Computed values

We ran GGA-PBEsol on GaZnAuTi (space group Pmmm) and found that its near-Fermi-level density of states (DOS, window half-width ≈ 0.2 eV) is 0.554 states/eV per atom, its average electron speed at the Fermi level is 4.433 10⁵ m/s, its shear modulus (VRH average) is 57.12 GPa, its aggregate Young's modulus Y (VRH) is 150.2 GPa, its νH is 0.314 and its speed of sound (longitudinal, polycrystalline) is 4.530 km/s.
When Ti₄BN₃ (space group Pm3̄m) is calculated with v2-sregTM, the near-Fermi-level density of states (DOS, window half-width ≈ 0.2 eV) is 0.357 states/eV per atom.
When ZnPt₂Ge₂ (space group P3̄m1) is calculated with GGA-PBEsol, the near-Fermi-level density of states (DOS, window half-width ≈ 0.2 eV) is 0.435 states/eV per atom.
We ran r2SCAN-L on hexagonal Sb2Te (space group P-3m1) (+1.5% shear strain between [11-20] and [1-100]) and found that its near-Fermi-level density of states (DOS, window half-width ≈ 0.2 eV) is 0.072 states/eV per atom.